Simulation summary

tetragonal YB4 (P4/mbm) by r2SCAN0 -> ΔHf -0.67 eV atom⁻¹ [observed: formation enthalpy = -261.7 kJ/mol (UB4 type, 298 K, reaction calorimetry with Pt)]